We ran PET-OMat-S (machine-learned potential) on KFeO3 (space group R-3m) and found that its unit cell volume (hexagonal axes, 30 atoms) is 429.2 Å³.
When Mo2Cr3B2 (space group C2/m) is calculated with r2SCAN, the volume of the unit cell is 153.6 Å³ and the number of formula units Z is 2.
When Li₄CuNBrCl (space group Imm2) is calculated with SCAN+rVV10, the unit cell volume is 255.5 Å³ and the number of formula units Z is 2.
We ran GFN1-xTB (tight binding) on W₃MoS₈ (space group P6̄m2) (remark: doubtful: it relaxed to a cell whose proportions differ from the given one's by over 8%) and found that its cell volume is 205.7 Å³, its number of formula units Z is 1 and its volume per atom is 17.14 Å³.